Calculated properties

* Al6Ge5 [R-3c, #167], Sb(Ge) center, growth environment most conducive to this defect, lattice site 12c (0, 0, 0.14): r2SCAN with HSE06 band edges defect formation energy ΔHD,q (q = +1, EF = EV) 0.11 eV, defect formation energy ΔHD,q (q = 0, EF = EV) 0.93 eV
* amorphous Ni50Ti50: r2SCAN (remark: a learned potential made the glass) mass density (ρ) 6.54 g/cc
* GeSi2Ti2V [Cmmm, #65]: PBEsol min. optical phonon freq. at Γ (imag. as negative) 58.96 1/cm
* Rh3PtGa2 [P2/m]: r2SCAN near-Fermi-level density of states (DOS, window half-width ≈ 0.2 eV) 0.660 states/eV per atom
* Br7Nb3S [P3m1, #156]: r2SCAN and r2SCAN+rVV10 ε(0) 8.0
* Na(100)/BeO(10-10) interface: r2SCAN+rVV10 (remark: this method failed a lab check: work of separation) interface separation energy 0.522 J/m^2
* BeS4Zn3 [I-42m, #121], n-type carriers: HSE06 with spin–orbit coupling Seebeck coefficient at 600 K and a carrier concentration of 1e+18 cm⁻³ -408 μV K⁻¹, Seebeck coefficient at 600 K and a carrier concentration of 1e+19 cm⁻³ -220 μV K⁻¹, Seebeck coefficient at 600 K and a carrier concentration of 1e+20 cm⁻³ -107 μV K⁻¹
* MnCu3Au4 [Pmma]: r2SCAN magnetization M 0.54 μB per atom
* Cs2NaO4V [P2_1/m, #11]: HSE06 calculated direct band gap 5.67 eV, calculated band gap with SOC 5.58 eV
* Cs2P2Se6Sn [P2_1/c, #14], geometry from r2SCAN plus rVV10 nonlocal correlation: HSE06 with spin-orbit coupling calculated band gap 2.69 eV [observed: band gap = 2.06 eV (monoclinic)]
* C2H12Br4HgN6 [C2/c, #15]: r2SCAN+rVV10 shifted to the HSE06 gap refractive index for 589 nm light polarised at an angle of 50° to the a-axis 1.78, index of refraction along b at a wavelength of 589 nm 1.84, 589 nm refractive index for polarization 27° off the c-axis 1.85
* KNaNbO5Sm [P4/nmm, #129]: r2SCAN shifted to the HSE06 gap (remark: 4f levels left out) direct absorption onset at α = 1 μm⁻¹ 5.71 eV, calculated blueshift of the absorption onset from the bandgap 0.75 eV, direct absorption onset at α = 10 μm⁻¹ 5.85 eV, direct optical absorption coefficient α at λ = 589 nm 0.00 per μm, ideal solar cell efficiency η (thickness L = 0.5 μm, direct absorption) 0.0 %
* Mg2Nb2O7 [P-1]: r2SCAN mean atoms-in-molecules (AIM) charge on Mg 1.77 e, mean atoms-in-molecules (AIM) charge on Nb 2.82 e, mean atoms-in-molecules (AIM) charge on O -1.31 e
* titania, interstitial As diffusion, anatase, charge state +5: CCSD(T) embedded in RPA+ (remark: this method missed its lab check) migration barrier in all three dimensions 1.81 eV
* CaPd2Zn2 [I4/mmm, #139]: r2SCAN formation energy from the elements -0.56 eV atom⁻¹
* nickel subsulphide [R32, #155]: r2SCAN largest phonon frequency in the Brillouin zone 373 1/cm, average phonon frequency 240 1/cm, Debye temperature from the mean phonon frequency 460 K, largest gap in the vibrational density of states (VDOS) 30 1/cm, ZPE 44.6 meV atom⁻¹, cV(298 K) 0.460 J/(g K)
* P63/mmc Ti3AlC2(0001) on Pm-3m RbMnF3(111): r2SCAN+rVV10 with HSE06 band edges (remark: this method failed a lab check: a barrier's change between two metals on one substrate) electron barrier height 2.40 eV, hole barrier height 3.09 eV
* N6NpPu2Y3 [C2/m, #12]: r2SCAN plasma frequency 0.85 eV, √⟨v_F²⟩ 1.42 ×10⁵ m/s, figure of merit ρ0λ 143 ×10⁻¹⁶ Ω m², ħω_p,min 0.62 eV, maximum plasma frequency 0.97 eV, resistivity scaling figure of merit ρλ for the best axis 109 ×10⁻¹⁶ Ω m²
* Cu4Nb4Si4Ta [I4/m, #87], neutral V(Cu) center, 26-site supercell: r2SCAN near-Fermi-level density of states (DOS, window half-width ≈ 0.4 eV) 0.340 states/eV per atom
* Cl3EuRb [Pnma, #62]: r2SCAN+rVV10 3p-projected electron count per Cl site in the occupied bands 5.5, occupied Cl 3p band center relative to the valence band maximum -5.32 eV
* GeIn2S [I-42d, #122], n-type carriers: r2SCAN with spin–orbit coupling (remark: The undoped crystal's own electrons and holes change the coefficient by 10 μV/K or more up to 10¹⁸ per cm³ at 600 K and up to 10¹⁸ at 900 K, and the second set's often at heavier doping and lower temperature too. Those values hang on the gap, and on giving electrons and holes the same relaxation time. r2SCAN usually makes a gap too narrow. HSE06 gives these bands a gap of 0.70 eV) Seebeck coefficient at 900 K and a carrier concentration of 1e+18 cm⁻³ -156 μV K⁻¹, Seebeck coefficient at 900 K and a carrier concentration of 1e+19 cm⁻³ -116 μV K⁻¹
* AuBa2CuP2 [P-6m2, #187]: r2SCAN+rVV10 3p-projected electron count per P site in the occupied bands 4.6, occupied P 3p band centre relative to EF -2.97 eV
* C10H12N2O6S2 [P2_1/c, #14]: r2SCAN+rVV10 E(VB) − E(VB−1) 0.22 eV
* Li5O4Rh [C2/m, #12]: r2SCAN largest local spin magnetic moment μ_spin 1.415 μ_B